{"compound": "ZrRhIn5", "space_group": "P4/mmm", "method": "r2SCAN meta-GGA", "unit cell volume [Å³]": 151.8, "number of formula units Z": 1}
{"compound": "FeLu4Zn3", "space_group": "P4/mmm", "method": "HSE06 hybrid DFT", "unit cell volume [Å³]": 164.0, "number of formula units Z": 1}
{"compound": "CuIr2MgYZn", "space_group": "Cm", "method": "r2SCAN meta-GGA", "unit cell volume (12 atoms) [Å³]": 196.6}
{"compound": "C38H22", "space_group": "P2_1/c", "method": "HSE06+D3", "unit cell volume [Å³]": 1264, "number of atoms in the cell": 120}
{"compound": "Co2NiRuSi8", "space_group": "Pmm2", "method": "DFT (PBE)", "unit cell volume [Å³]": 162.1, "number of formula units Z": 1, "volume per atom [Å³]": 13.51}
{"compound": "Pt10S7Se", "space_group": "P1", "method": "SevenNet-0 (machine-learned potential)", "unit cell volume [Å³]": 312.5, "number of formula units Z": 1, "volume per atom [Å³]": 17.36}
{"compound": "MgAl", "space_group": "R-3m", "method": "DFT (PBEsol)", "unit cell volume (hexagonal axes, 6 atoms) [Å³]": 114.9}
{"compound": "Cu7GaSi2", "space_group": "I4/mmm", "method": "DFT (PBEsol)", "unit cell volume (20 atoms) [Å³]": 259.5}
{"compound": "Co2GeV", "space_group": "Fm-3m", "method": "HSE06 hybrid DFT", "unit cell volume [Å³]": 188.5, "number of formula units Z": 4, "volume per atom [Å³]": 11.78}
{"compound": "F4KMnNa", "space_group": "I4mm", "method": "PET-OMat-S (machine-learned potential)", "unit cell volume [Å³]": 227.0, "number of formula units Z": 2}
{"compound": "hcp Ni", "method": "WC", "unit cell volume (2 atoms) [Å³]": 20.78, "volume per atom [Å³]": 10.39}
{"compound": "Ca4CdSn2", "space_group": "R-3m", "method": "WC", "unit cell volume (hexagonal axes, Z = 3) [Å³]": 637.1}
{"compound": "In2GaTe2Se", "space_group": "P3m1", "method": "DFT (PBEsol)", "unit cell volume (6 atoms) [Å³]": 157.0}
{"compound": "O10P4SbTa", "space_group": "Pc", "method": "MACE-MPA-0 (machine-learned potential)", "unit cell volume [Å³]": 488.7, "number of formula units Z": 2}
{"compound": "BrF4Ge4I3", "space_group": "Cm", "method": "r²SCAN+rVV10", "unit cell volume [Å³]": 591.7, "number of atoms in the cell": 24, "volume per atom [Å³]": 24.65}
{"compound": "Ge4HfNb2Sc4Ti", "space_group": "I-42m", "method": "MACE-MPA-0 (machine-learned potential)", "unit cell volume (24 atoms) [Å³]": 458.9, "volume per atom [Å³]": 19.12}
{"compound": "Au2BaSiTe4", "space_group": "I222", "method": "r2SCAN meta-GGA", "unit cell volume [Å³]": 538.8, "number of atoms in the cell": 16}
{"compound": "ordered Hg0.5Zn0.5O", "space_group": "R3m", "method": "r²SCAN+D3(BJ)-ATM", "unit cell volume (hexagonal axes) [Å³]": 338.7, "number of atoms in the cell": 24}
{"compound": "baddeleyite-type NOTa", "method": "SevenNet-0+D3(BJ) (machine-learned potential)", "unit cell volume [Å³]": 128.9, "number of formula units Z": 4}
{"compound": "Au3SbSr4", "space_group": "I4/mmm", "method": "r²SCAN+SOC", "unit cell volume (Z = 2) [Å³]": 463.6, "volume per atom [Å³]": 28.98}
{"compound": "PbPtTh", "space_group": "F-43m", "method": "r2SCAN meta-GGA", "unit cell volume (Z = 4) [Å³]": 323.2}
{"compound": "AlCuPt2", "space_group": "Fm-3m", "method": "r2SCAN meta-GGA", "unit cell volume (Z = 4) [Å³]": 220.1}
{"compound": "SnSTe", "space_group": "Pmna", "method": "rev-vdW-DF2", "unit cell volume [Å³]": 356.7, "number of atoms in the cell": 12, "volume per atom [Å³]": 29.73}
{"compound": "AlO4Ta", "space_group": "C2/c", "method": "MACE-MPA-0 (machine-learned potential)", "remark": "doubtful", "unit cell volume [Å³]": 238.7, "number of atoms in the cell": 24, "volume per atom [Å³]": 9.947}